compound & symmetry & method & remark & result \\
\hline
PbTi(BO3)2 & R-3 & DFT (r2SCAN) & - & magnetic moment 0.00 μB/formula unit \\
ZrRu₂N & No. 129 & PBEsol+SOC & - & magnetic moment per formula unit 0.32 μB \\
Mn₂SeTe & No. 10 & WC & - & net magnetic moment 0.00 μB per formula unit \\
Ag6TiV2F18 & P1 & PBE+U & another spin order may be lower & total magnetic moment 2.00 μB per formula unit \\
FrCr₅Te₈ & No. 12 & r2SCAN+rVV10 & - & net magnetic moment 15.00 μB per formula unit \\
KLi₂LaF₆ & No. 225 & hybrid DFT (HSE06) & - & total spin moment 0.00 μB per formula unit \\
Na₄CuMo₃O₁₂ & No. 2 & DFT (r2SCAN) & - & total spin moment per formula unit 0.00 μB \\
Ba₂Cu₂ThO₆ & No. 139 & DFT (r2SCAN) & - & net magnetic moment 0.00 μB per formula unit \\
NaYI₄ & No. 10 & DFT (r2SCAN) & - & net magnetic moment per f.u. 0.00 Bohr magnetons \\
Mg₂Pt & No. 70 & DFT-PBE & - & net moment 0.00 μB/formula unit \\
Ce4Fe3B6 & R-3m & DFT (r2SCAN) & - & total magnetic moment 0.00 μB per formula unit \\
RbCaI3 & Pnma & DFT-PBE & - & magnetic moment 0.00 μB/formula unit \\
Sr₂GdCu₂GaO₇ & No. 46 & r2SCAN+U & - & net moment 0.00 μB/formula unit \\
NaCl-type erbium phosphide & - & DFT-PBEsol & not the ground state & magnetic moment per formula unit 2.80 μB \\
Ba₂SrAs₄ & No. 43 & r2SCAN+rVV10 & - & net magnetic moment 0.00 μB/formula unit \\
Sc5Sb3 & P63/mcm & DFT (r2SCAN) & the magnetic order is undecided & total magnetic moment 1.32 μB/formula unit \\